Calculated properties

r2SCAN gives orthorhombic CaLa₂Zn₈ in Immm an ε_1 at 633 nm of -7.7 and an imaginary dielectric function ε_2(633 nm) of 18.
PBEsol+DMFT at 600 K with a fixed double counting predicts that Ru2FeSi in Fm-3m has a magnetic-ion contribution to the states at the poorer edge of the DMFT gap (0 if there is no gap or a wide band sets it) of 0.00 % and a mean long-time local moment on iron in dynamical mean-field theory of 2.68 μ_B.
r²SCAN+rVV10 predicts that rhombohedral InBO₃(101̄1) with a rhombohedral NaHF₂(112̄0) overlayer has a work of separation W_sep of 0.77 J/m^2, a shortest nearest-neighbour distance across the interface of 2.10 Å and an interface dipole barrier of -1.43 eV.
HSE06 predicts that orthorhombic Na₃PO₂S₂ (trisodium dithiophosphate) in Pbca has a calculated E_g (direct) of 4.65 eV and a calculated energy gap including spin-orbit interaction of 4.64 eV.
r²SCAN+rVV10 predicts that tetragonal La₂Au₂Bi in P4/mbm has a density of states at the Fermi energy of 0.44 per eV per atom.
r²SCAN+rVV10 predicts that orthorhombic Cs₂Se₅ in P2₁2₁2₁ has a density of states effective mass for electrons of 1.8 m0, a CB effective density of states at 300 K of 5.8e+19 cm^-3, an energy offset of the second conduction band from the first of 0.10 eV, a hole eff. mass of 3.3 m0, a density of states effective mass of holes of 3.6 m0 and an effective density of states for holes at T = 300 K of 1.7e+20 cm^-3.
r²SCAN+rVV10 predicts that SiLaHfOx glass (Si:La:Hf = 53:30:17) (remark: a learned potential made the glass) has a mass density (ρ) of 4.780 g/cm³, a Young's modulus of elasticity of 78.382 GPa, a mean cationic coordination number ⟨CN⟩ of 5.280, a mean bond length of 2.076 Å and a formation energy of -3.358 eV atom⁻¹.
HSE06 predicts that Sb replacing Ge (site 2 of 5) in triclinic Ge₅Si₂C₉ in P1 (1 in every 15 substituted) has a DOS within ~0.4 eV of E_F of 0.130 states/eV per atom.
r2SCAN predicts that monoclinic Ca₄Pd₄As₃ in C2/c has a density of states at the Fermi energy of 0.30 per eV per atom.
r2SCAN gives tetragonal La₄FeRu₃As₄O₄ in P4̄2m an electric field gradient V_zz at As of -4.56 ×10²¹ V/m², a η_Q(As) of 0.02, an As NQCC (absolute value) of 34.3 MHz and a highest-frequency As NQR line of 17.1 MHz.
r²SCAN+rVV10 with HSE06 band edges gives a film of zircon-type YVO₄(100) on hexagonal SrCuAs(0001) a hole barrier from YVO₄ into SrCuAs of -4.30 eV and an electron barrier from SrCuAs into YVO₄ of -0.37 eV.
PBEsol predicts that tetragonal La₂Ir₃RhGe₄ in P4̄m2 has a reflectance at 589 nm of 48.91 %, a refractive index at 589 nm of 2.732, an imaginary part of the refractive index at 589 nm of 2.732, a refractive index at 193 nm of 1.974 and an imaginary part of the refractive index at 193 nm of 2.043.
HSE06 gives Gd replacing Hg in rhombohedral MgHgO₂ in R3̄m (remark: further charges may be stable; 4f levels left out) a trap level E_t − E_v (0/+) of 2.69 eV and a trap depth E_c − E_t (0/+) of 0.52 eV.
r2SCAN gives the Bi–Sb antisite pair in orthorhombic Ba₄BiSbO₈ in Cmmm (charge: 0) (remark: Another defect let the crystal relax to a form that is 3 meV per atom lower, so the crystal is unstable at 0 K) a formation energy of a close antisite pair of 1.18 eV.
HSE06 predicts that trigonal CaHgZnS₃ in P3m1 has a calculated bandgap energy of 1.6 eV.
HSE06 gives RbLiRe2O8 in C2/m a calculated bandgap energy of 5.7 eV.